When rhombohedral Fe6Co in R-3m (double counting: fixed, bands: pbesol, kelvin: 600, wavelength: 5000) is calculated with PBEsol+DMFT at 600 K with a fixed double counting, paramagnetic, from the conductivity under 0.5 eV, the DMFT plasma energy from the partial conductivity sum rule with a cutoff of 0.5 eV is 5.32 eV.
When Re2IrB6 in Cmcm (double counting: fixed, kelvin: 600, wavelength: 633) is calculated with r2SCAN+DMFT at 600 K with a fixed double counting, paramagnetic, from the conductivity under 0.5 eV, the DMFT plasma energy from the partial conductivity sum rule with a cutoff of 0.5 eV is 4.69 eV.